hexagonal Ga2S3 in P61, Na substituting for Ga (site 2 of 2), 1 in 12 by HSE -> a-axis lattice constant 6.563 Å, lattice parameter c 18.23 Å, average nearest-neighbor distance at the 4-coordinate dopant site 2.739 Å, relative change in volume per atom 2.361 %